| compound | space group | system | theory | remark | result |
|---|---|---|---|---|---|
| trigonal Rb3Sb2Br9 | P-3m1 | hole-type charge carriers | r2SCAN + spin-orbit coupling | - | Seebeck coefficient at 900 K (doping 1e+18 per cm³) 643 μV/K; Seebeck coefficient at 900 K (doping 1e+19 per cm³) 444 μV/K; Seebeck coefficient at 900 K (doping 1e+20 per cm³) 247 μV/K; Seebeck coefficient at 900 K (doping 1e+21 per cm³) 58 μV/K |
| antiperovskite SnBa3O | Pm-3m | hole-type charge carriers | r2SCAN + spin-orbit coupling | The undoped crystal's own electrons and holes change the coefficient by 10 μV/K or more up to 10¹⁹ per cm³ at 300 K, up to 10²⁰ at 600 K and up to 10²⁰ at 900 K, and the second set's often at heavier doping and lower temperature too. Those values hang on the overlap, and on giving electrons and holes the same relaxation time. r2SCAN can close a real gap. HSE06 gives these bands a gap of 0.04 eV | Seebeck coefficient at 900 K (doping 1e+18 per cm³) 39 μV/K; Seebeck coefficient at 900 K (doping 1e+19 per cm³) 49 μV/K; Seebeck coefficient at 900 K (doping 1e+20 per cm³) 111 μV/K; Seebeck coefficient at 900 K (doping 1e+21 per cm³) 109 μV/K |
| trigonal lithium hexafluorozirconate | P-31m | hole-type charge carriers | HSE06 + spin-orbit coupling | The holes are so heavy that they may hop rather than move in bands, which the calculation assumes | Seebeck coefficient at 900 K (doping 1e+18 per cm³) 982 μV/K; Seebeck coefficient at 900 K (doping 1e+19 per cm³) 784 μV/K; Seebeck coefficient at 900 K (doping 1e+20 per cm³) 586 μV/K; Seebeck coefficient at 900 K (doping 1e+21 per cm³) 387 μV/K |
| BiP3O9 | P21/c | holes | HSE06 + spin-orbit coupling | - | Seebeck coefficient at 900 K (doping 1e+18 per cm³) 710 μV/K; Seebeck coefficient at 900 K (doping 1e+19 per cm³) 512 μV/K; Seebeck coefficient at 900 K (doping 1e+20 per cm³) 314 μV/K; Seebeck coefficient at 900 K (doping 1e+21 per cm³) 124 μV/K |
| tetragonal LiBa4CuO10C2 | I-42m | electrons as charge carriers | r2SCAN + spin-orbit coupling | - | Seebeck coefficient at 900 K (doping 1e+18 per cm³) -709 μV/K; Seebeck coefficient at 900 K (doping 1e+19 per cm³) -518 μV/K; Seebeck coefficient at 900 K (doping 1e+20 per cm³) -320 μV/K; Seebeck coefficient at 900 K (doping 1e+21 per cm³) -123 μV/K |
| monoclinic dibarium trisilicate | P2_1 | electrons as charge carriers | r2SCAN + spin-orbit coupling | - | Seebeck coefficient at 900 K (doping 1e+18 per cm³) -536 μV/K; Seebeck coefficient at 900 K (doping 1e+19 per cm³) -339 μV/K; Seebeck coefficient at 900 K (doping 1e+20 per cm³) -151 μV/K |
| rhombohedral ordered Ba3As0.5P1.5 | R3 | hole-type charge carriers | HSE06 + spin-orbit coupling | - | Seebeck coefficient at 900 K (doping 1e+18 per cm³) 792 μV/K; Seebeck coefficient at 900 K (doping 1e+19 per cm³) 605 μV/K; Seebeck coefficient at 900 K (doping 1e+20 per cm³) 407 μV/K; Seebeck coefficient at 900 K (doping 1e+21 per cm³) 211 μV/K |
| orthorhombic La3BO3N2 | Pnma | hole-type charge carriers | HSE06 + spin-orbit coupling | - | Seebeck coefficient at 900 K (doping 1e+18 per cm³) 706 μV/K; Seebeck coefficient at 900 K (doping 1e+19 per cm³) 507 μV/K; Seebeck coefficient at 900 K (doping 1e+20 per cm³) 312 μV/K; Seebeck coefficient at 900 K (doping 1e+21 per cm³) 132 μV/K |
| monoclinic TiSrBaS4 | P2_1/m | electrons as charge carriers | r2SCAN + spin-orbit coupling | - | Seebeck coefficient at 900 K (doping 1e+18 per cm³) -721 μV/K; Seebeck coefficient at 900 K (doping 1e+19 per cm³) -523 μV/K; Seebeck coefficient at 900 K (doping 1e+20 per cm³) -325 μV/K; Seebeck coefficient at 900 K (doping 1e+21 per cm³) -140 μV/K |
| Ba4OCl6 | P63mc | holes | HSE06 + spin-orbit coupling | The holes are so heavy that they may hop rather than move in bands, which the calculation assumes | Seebeck coefficient at 900 K (doping 1e+18 per cm³) 810 μV/K; Seebeck coefficient at 900 K (doping 1e+19 per cm³) 611 μV/K; Seebeck coefficient at 900 K (doping 1e+20 per cm³) 413 μV/K; Seebeck coefficient at 900 K (doping 1e+21 per cm³) 211 μV/K |
| alpha-BaZrP2O8 | C2/m | hole-type charge carriers | HSE06 + spin-orbit coupling | - | Seebeck coefficient at 900 K (doping 1e+18 per cm³) 832 μV/K; Seebeck coefficient at 900 K (doping 1e+19 per cm³) 633 μV/K; Seebeck coefficient at 900 K (doping 1e+20 per cm³) 435 μV/K; Seebeck coefficient at 900 K (doping 1e+21 per cm³) 239 μV/K |
| K4SrU3O12 | Im-3m | electrons | r2SCAN + spin-orbit coupling | The undoped crystal's own electrons and holes change the coefficient by 10 μV/K or more up to 10¹⁸ per cm³ at 900 K, and the second set's often at heavier doping and lower temperature too. Those values hang on the gap, and on giving electrons and holes the same relaxation time. r2SCAN usually makes a gap too narrow; The electrons are so heavy that they may hop rather than move in bands, which the calculation assumes | Seebeck coefficient at 900 K (doping 1e+18 per cm³) -874 μV/K; Seebeck coefficient at 900 K (doping 1e+19 per cm³) -702 μV/K; Seebeck coefficient at 900 K (doping 1e+20 per cm³) -504 μV/K; Seebeck coefficient at 900 K (doping 1e+21 per cm³) -308 μV/K |
| triclinic ZnCaSi3O8 | P-1 | electrons as charge carriers | r2SCAN + spin-orbit coupling | - | Seebeck coefficient at 900 K (doping 1e+18 per cm³) -546 μV/K; Seebeck coefficient at 900 K (doping 1e+19 per cm³) -350 μV/K; Seebeck coefficient at 900 K (doping 1e+20 per cm³) -166 μV/K |
| orthorhombic CdBaS2 | Pnma | electrons as charge carriers | r2SCAN + spin-orbit coupling | - | Seebeck coefficient at 900 K (doping 1e+18 per cm³) -514 μV/K; Seebeck coefficient at 900 K (doping 1e+19 per cm³) -320 μV/K; Seebeck coefficient at 900 K (doping 1e+20 per cm³) -150 μV/K |
| monoclinic In2Sr2O5 | C2/m | hole-type charge carriers | HSE06 + spin-orbit coupling | - | Seebeck coefficient at 900 K (doping 1e+18 per cm³) 781 μV/K; Seebeck coefficient at 900 K (doping 1e+19 per cm³) 583 μV/K; Seebeck coefficient at 900 K (doping 1e+20 per cm³) 385 μV/K; Seebeck coefficient at 900 K (doping 1e+21 per cm³) 192 μV/K |
| hexagonal SnAgEr | P6_3mc | hole-type charge carriers | HSE | - | Seebeck coefficient at 900 K (doping 1e+18 per cm³) -27 μV/K; Seebeck coefficient at 900 K (doping 1e+19 per cm³) -27 μV/K; Seebeck coefficient at 900 K (doping 1e+20 per cm³) -25 μV/K; Seebeck coefficient at 900 K (doping 1e+21 per cm³) 13 μV/K |
| rhombohedral Ga4HgAs4Se | R3m | hole-type charge carriers | r2SCAN + spin-orbit coupling | The undoped crystal's own electrons and holes change the coefficient by 10 μV/K or more up to 10¹⁸ per cm³ at 600 K and up to 10¹⁹ at 900 K, and the second set's often at heavier doping and lower temperature too. Those values, of which some even have their sign reversed, hang on the gap, and on giving electrons and holes the same relaxation time. r2SCAN usually makes a gap too narrow. HSE06 gives these bands a gap of 0.90 eV | Seebeck coefficient at 900 K (doping 1e+19 per cm³) 370 μV/K; Seebeck coefficient at 900 K (doping 1e+20 per cm³) 220 μV/K; Seebeck coefficient at 900 K (doping 1e+21 per cm³) 97 μV/K |
| talc-1A (Mg3Si4O12H2) | - | hole-type charge carriers | r2SCAN + spin-orbit coupling | The holes are so heavy that they may hop rather than move in bands, which the calculation assumes | Seebeck coefficient at 900 K (doping 1e+18 per cm³) 871 μV/K; Seebeck coefficient at 900 K (doping 1e+19 per cm³) 672 μV/K; Seebeck coefficient at 900 K (doping 1e+20 per cm³) 474 μV/K; Seebeck coefficient at 900 K (doping 1e+21 per cm³) 276 μV/K |
| rhombohedral SnGa2CaO6 | R-3 | hole-type charge carriers | HSE06 + spin-orbit coupling | - | Seebeck coefficient at 900 K (doping 1e+18 per cm³) 906 μV/K; Seebeck coefficient at 900 K (doping 1e+19 per cm³) 707 μV/K; Seebeck coefficient at 900 K (doping 1e+20 per cm³) 509 μV/K; Seebeck coefficient at 900 K (doping 1e+21 per cm³) 310 μV/K |
| monoclinic SrBa5Te6 | C2/m | hole-type charge carriers | HSE06 + spin-orbit coupling | - | Seebeck coefficient at 900 K (doping 1e+18 per cm³) 632 μV/K; Seebeck coefficient at 900 K (doping 1e+19 per cm³) 434 μV/K; Seebeck coefficient at 900 K (doping 1e+20 per cm³) 245 μV/K; Seebeck coefficient at 900 K (doping 1e+21 per cm³) 99 μV/K |
| orthorhombic Os3MgB4 | Cmcm | electrons as charge carriers | r2SCAN + spin-orbit coupling | The undoped crystal's own electrons and holes change the coefficient by 10 μV/K or more up to 10²¹ per cm³ at 300 K, up to 10²¹ at 600 K and up to 10²¹ at 900 K, and the second set's often at heavier doping and lower temperature too. Those values, of which some even have their sign reversed, hang on the overlap, and on giving electrons and holes the same relaxation time. r2SCAN can close a real gap. HSE06 gives these bands no gap | Seebeck coefficient at 900 K (doping 1e+20 per cm³) 1 μV/K; Seebeck coefficient at 900 K (doping 1e+21 per cm³) 5 μV/K |
| Ag2AuAlF6 | C2/m | holes | r2SCAN + spin-orbit coupling | - | Seebeck coefficient at 900 K (doping 1e+18 per cm³) 857 μV/K; Seebeck coefficient at 900 K (doping 1e+19 per cm³) 659 μV/K; Seebeck coefficient at 900 K (doping 1e+20 per cm³) 461 μV/K; Seebeck coefficient at 900 K (doping 1e+21 per cm³) 262 μV/K |